At the TASK level, GaAl3P4 (P-43m) shows a theoretical direct–fundamental bandgap difference (TASK) of 0.00 eV.